| Crystal | Space group | Theory | Result |
|---|---|---|---|
| CH3O3PSn | P21/c, monoclinic | r²SCAN+rVV10 | distance between the nearest hydrogen and carbon atoms 1.09 Å; distance between the nearest phosphorus and oxygen atoms 1.53 Å; distance between the nearest tin and oxygen atoms 2.09 Å |
| BeGa4Rh5 | P4/mmm, tetragonal | r2SCAN | distance between the nearest rhodium and beryllium atoms 2.49 Å; distance between the nearest rhodium and gallium atoms 2.54 Å |
| La3RhSn2 | Pnma, orthorhombic | r2SCAN | distance between the nearest rhodium and tin atoms 2.85 Å; distance between the nearest lanthanum and rhodium atoms 2.86 Å; distance between the nearest lanthanum and tin atoms 3.22 Å |
| BCrV | Cmcm, orthorhombic | r2SCAN | B–B nearest-neighbor distance 1.77 Å; distance between the nearest vanadium and boron atoms 2.22 Å; distance between the nearest chromium and boron atoms 2.29 Å |
| CrNiRh6 | P4/mmm, tetragonal | r2SCAN | distance between the nearest chromium and rhodium atoms 2.66 Å; distance between the nearest nickel and rhodium atoms 2.66 Å; Rh–Rh nearest-neighbor distance 2.66 Å |
| Cu6GaGe | P-6m2, hexagonal | r2SCAN | Cu–Cu nearest-neighbor distance 2.56 Å; distance between the nearest copper and gallium atoms 2.58 Å; distance between the nearest copper and germanium atoms 2.58 Å |
| N3Ti2Zr2 | C2/m, monoclinic | r2SCAN | distance between the nearest titanium and nitrogen atoms 2.06 Å; distance between the nearest zirconium and nitrogen atoms 2.25 Å |
| Ba3O9Sc2W | P-3m1, trigonal | r2SCAN | distance between the nearest tungsten and oxygen atoms 1.93 Å; distance between the nearest scandium and oxygen atoms 2.02 Å; distance between the nearest barium and oxygen atoms 2.86 Å |